Calculated properties

Ga3 Nb5 (space group I4/mcm, No. 140) by r²SCAN => axial strain εa (%) at a volume strain of 1% 0.32, percent change in lattice parameter c per 1% change in volume 0.37
HfSiF8 (space group P21) by r2SCAN+rVV10 => formation energy per atom -3.73 eV atom⁻¹